First-principles data

crystal	space group	case	theory	remark	result
BiCa4SbO	I4mm	(101) face, terminated by CaO over Ca, from the bulk band edges	r²SCAN+rVV10	-	surface ionization potential (IP) 2.47 eV
ferroelectric orthorhombic HfO2	-	(110) face, 10.9-Å-thick slab	r2SCAN	-	surface ionization potential (IP) 5.90 eV
Fe2CaSi4O12	C2	(11-1) face, terminated by 0.5 Ca (out of CaO) over O, from the bulk band edges	HSE06	-	surface ionization potential (IP) 7.79 eV
Ga3NPSb	Cm	(010) surface, 7.5 Å film	r²SCAN+SOC	-	surface ionization potential (IP) 5.29 eV
Ni3Sb4O6F6	I-43m	(110) face, terminated by half a plane of Ni2F2 over Sb, from the bulk band edges	HSE06	-	surface ionization potential (IP) 6.79 eV
KDy(C2O4)(SO4)·H2O	P21/c	(001) surface, ending in O over 2 H (out of DyH2), O, S, 2 O, O, Dy (out of DyH2) and O, from the bulk band edges	HSE06	4f levels left out	surface ionization potential (IP) 8.87 eV
TiSe3	P21/m	(100) face, terminated by Se over Se and Ti, from the bulk band edges	r²SCAN+rVV10	-	surface ionization potential (IP) 4.80 eV
Hf3TeSeS4	-	freestanding sheet	HSE06@PBE	-	ionization potential (IP) 6.22 eV
Al3O3(PO4)	R3m	(11-20) surface, ending in AlO over O, from the bulk band edges	HSE06	-	surface ionization potential (IP) 8.99 eV
Ba2Ta6O21Te2	C2/m	(001) face, terminated by half a plane of O over Ba, from the bulk band edges	HSE06	-	surface ionization potential (IP) 6.75 eV
Mo2EuTlO8	P4/nnc	(201) face, terminated by O (out of Mo2O2) over O, half a plane of Mo2O2, O, O, TlEu, O, O, O, Mo2O (out of Mo2O2) and O, from the bulk band edges	r2SCAN	-	surface ionization potential (IP) 7.76 eV
TiCu4Se4	I-42m	(112) face, terminated by 4 Cu over 4 Se, from the bulk band edges	r2SCAN	-	surface ionization potential (IP) 5.27 eV
ordered Ga0.5Al0.5Sb	R3m	(11-20) face, terminated by GaAlSb2 over GaAlSb2, from the bulk band edges	HSE06	-	surface ionization potential (IP) 5.00 eV
AlPt2Ti2Sb	I-42d	(112) face, terminated by AlSb over Pt, from the bulk band edges	HSE06	-	surface ionization potential (IP) 5.18 eV
SrTa2O6	C2/m	(110) surface, ending in O over O and Ta, from the bulk band edges	r2SCAN	-	surface ionization potential (IP) 7.21 eV
CoSnB2O6	R-3	(10-14) face, terminated by 2 O over CoSnB2O2, from the bulk band edges	HSE06	-	surface ionization potential (IP) 7.90 eV